Pnna BiNbO<sub>4</sub> (010) covered by P6/mmm YGa<sub>2</sub> (10-11)
functional: r²SCAN+rVV10
minimum interfacial distance: 2.14 Å
interfacial dipole shift: 1.12 eV

Al (Fm-3m), dilute Sr solute
functional: DFT-r2SCAN
remark: it replaces Al
ΔH<sub>sol</sub> (elemental solute reference): 1.75 eV
dissolution enthalpy under solute-saturated conditions: 3.05 eV
volume difference relative to the pure host: 25.7 Å³ per solute atom
strongest solute–vacancy binding energy among neighboring sites: 0.66 eV

NbNi<sub>3</sub>Pt<sub>4</sub> (I4/mmm)
functional: DFT-r2SCAN
atomic volume: 13.8 Å3/atom

spessartine garnet Mn<sub>3</sub>Al<sub>2</sub>Si<sub>3</sub>O<sub>12</sub>
functional: vdW-DF2
bulk modulus: 151 GPa
expt.: bulk modulus = 178.8 GPa (spessartite, garnet, single crystal, 298 K, adiabatic, 95 mol% spessartite)

InAsS<sub>4</sub> (I-4)
functional: DFT-PBEsol
frequency of the lowest Γ-point optical mode (negative values denote imaginary frequencies): 70.04 cm^-1
average high-frequency dielectric constant: 6.303
direction-averaged lattice contribution to the thermal conductivity at 300 K: 1.548 W/(m K)
in-plane (⊥ c) lattice thermal conductivity at 300 K: 1.362 W/(m K)
lattice thermal conductivity in the c direction at 300 K: 1.920 W/(m K)
directionally averaged lattice thermal conductivity at 300 K without isotope scattering: 1.552 W/(m K)

BaGd<sub>2</sub>ZnO<sub>5</sub> (Pnma), 155Gd Mössbauer spectrum
functional: DFT-r2SCAN
mean IS (vs. SmPd<sub>3</sub> source): 0.50 mm/s

Cs<sub>4</sub>In<sub>2</sub>S<sub>5</sub> (P-1)
functional: r²SCAN and r²SCAN+rVV10
high-frequency relative permittivity: 3.81
ionic dielectric constant ε<sub>ion</sub>: 5.40
refractive index: 1.95
double refraction: 0.124
sub-gap reflectivity R: 0.104
α<sub>e</sub>: 43.5 Å³ per formula unit

Sn<sub>2</sub>OF<sub>2</sub> (C2/m)
functional: r²SCAN+rVV10
intralayer electron effective mass: 1.6 mₑ
DOS effective mass m<sub>d</sub>* of the conduction band: 3.1 mₑ
N<sub>C</sub> (300 K): 1.4e+20 cm⁻³
energy distance from the lowest conduction band to the next: 0.31 eV
m<sub>h</sub>*: 1.0 mₑ
intralayer hole effective mass: 3.8 mₑ

Bi<sub>7</sub>Se<sub>10</sub> (R3), spin-restricted
functional: r²SCAN+rVV10
enthalpy of formation: -0.39 eV atom⁻¹

InAl<sub>3</sub>P<sub>4</sub> (P-43m), Ce<sub>In</sub>, at the chemical potential limit most favorable to the defect
functional: r²SCAN with HSE06 band edges
formation energy with the Fermi level at midgap: 2.60 eV

BaGdSi<sub>4</sub>N<sub>7</sub> (P6<sub>3</sub>mc)
functional: DFT-r2SCAN
nearest-neighbour bond length d(Si–N): 1.70 Å
nearest-neighbour bond length d(Gd–N): 2.35 Å
nearest-neighbour bond length d(Ba–N): 3.00 Å

CuOsCl<sub>6</sub> (C2/m), evaluated at temperature T = 300 K
functional: r²SCAN+rVV10
cubic anharmonic force as a percentage of the harmonic force at classical thermal displacements: 18
four-phonon share of heat-carrying phonon scattering in per cent: 25
coherences' conductivity κ<sub>C</sub> as a percentage of total lattice thermal conductivity: 4

Sr<sub>2</sub>Au<sub>3</sub>Ag<sub>4</sub> (Fmmm)
functional: SCAN+rVV10
theoretical VBM–CBM gap: 0.00 eV

Ba<sub>3</sub>Ni<sub>2</sub>Al<sub>2</sub> (Pbcm)
functional: DFT-r2SCAN
atomic volume: 27.4 Å3/atom

SrZnUO<sub>5</sub> (C2/c)
functional: DFT-r2SCAN
E above hull: 65 meV atom⁻¹
E<sub>coh</sub>: 5.80 eV atom⁻¹
volumetric mass density: 6.33 g/cc
ΔE<sub>f</sub> with SOC: -2.966 eV atom⁻¹

Ag<sub>2</sub>ZnO<sub>4</sub> (Fd-3m), at the lattice parameters of Cu<sub>2</sub>ZnO<sub>4</sub>
functional: DFT-r2SCAN
remark: doubtful: a missing or small moment may come from starting with too little spin, or none
density of states within about 0.4 eV of the Fermi energy: 0.973 states/eV per atom

MgPSe<sub>2</sub>S (C2/m), mobile holes (h⁺)
functional: r²SCAN + spin-orbit coupling
highest power factor normalised by the relaxation time at 300 K: 11 ×10¹⁰ W/(m K² s)
highest power factor normalised by the relaxation time at 600 K: 21 ×10¹⁰ W/(m K² s)
highest power factor normalised by the relaxation time at 900 K: 27 ×10¹⁰ W/(m K² s)

Cr<sub>3</sub>RhAs<sub>4</sub> (P2/m)
functional: DFT-r2SCAN
magnetic moment on the rhodium atom: 0.16 Bohr magnetons

CaAu<sub>6</sub> (C2/c)
functional: DFT-r2SCAN
DOS at E<sub>F</sub> with SOC: 0.30 per eV per atom

K<sub>3</sub>YSb<sub>2</sub>Te<sub>6</sub> (C2/m)
functional: DFT-HSE06
theoretical VBM–CBM gap: 1.88 eV

La<sub>6</sub>Mg<sub>5</sub>Sb (Cmmm)
functional: DFT-r2SCAN
V<sub>zz</sub> at the Sb nucleus: -3.97 ×10²¹ V/m²
antimony electric field gradient (EFG) asymmetry parameter: 0.92
Sb quadrupolar coupling magnitude: 52.1 MHz
maximum antimony nuclear quadrupole resonance (NQR) frequency: 14.0 MHz

fluorite-type PtAl2 (Fm-3m), Hg substituting for Al, 1 in 16
functional: PET-OMAD-S (machine-learned potential)
substitution energy E<sub>sub</sub>: 1.56 eV

CaScIrO<sub>6</sub> (0001) surface (P-31c), terminated by half a plane of Ca over 3 O
functional: DFT-r2SCAN
surface energy per unit area: 0.72 J/m^2

BaSe<sub>2</sub>Mo<sub>2</sub>O<sub>11</sub> (Cmc2<sub>1</sub>)
functional: HSE06@PBE
theoretical VBM–CBM gap: 4.24 eV